First-principles data

With PET-OMat-S (machine-learned potential), we obtain for Ir3MgN (space group Pm-3m, No. 221) a unit cell volume (5 atoms) of 69.11 Å³. With DFT-r2SCAN, we obtain for Co2Y3 (space group P-3m1, No. 164) a volume of the unit cell (Z = 1) of 108.7 Å³ and a volume per atom of 21.75 Å³.